Calculated properties

We ran BEEF-vdW on HfZr2Pt3Ga3 (Amm2) and found that its volume of the unit cell (Z = 2) is 322.3 Å³ and its volume per atom is 17.91 Å³.

We ran r2SCAN on Zr3Rh2 (P63mc, no. 186) and found that its volume of the unit cell is 385.8 Å³, its number of formula units Z is 4 and its volume per atom is 19.29 Å³.